Calculated properties

TiHf$_{2}$GeO$_{8}$ [Cmm2] by DFT (r2SCAN) -> cell volume (Z = 2) 268.5 Å³, volume per atom 11.19 Å³
Heusler AlCu$_{2}$Hf by DFT (r2SCAN) -> unit-cell volume (16 atoms) 233.0 Å³, volume per atom 14.56 Å³
CuNiF6 [R-3] by r²SCAN+rVV10 -> unit cell volume (hexagonal axes, Z = 3) 252.2 Å³, volume per atom 10.51 Å³
Al$_{4}$Pt$_{2}$Mn [R$\bar{3}$m] by r²SCAN+rVV10 (remark: doubtful) -> conventional cell volume (hexagonal axes, Z = 3) 321.3 Å³, volume per atom 15.30 Å³
Cd(C$_{6}$H$_{6}$PO$_{2}$)Cl·H$_{2}$O [C2/c] by r²SCAN+rVV10 -> conventional cell volume 1707 Å³, number of formula units Z 8
SnAs$_{2}$F$_{12}$ [P2$_{1}$3] by DFT (r2SCAN) -> volume of the unit cell 834.0 Å³, number of atoms in the cell 60
HfP2Se6 [P-31c] by r²SCAN+rVV10 -> cell volume V (18 atoms) 487.8 Å³
Si$_{3}$GeSn$_{2}$ [Imm2] by PET-OMat-S (machine-learned potential) -> volume of the conventional unit cell (12 atoms) 309.0 Å³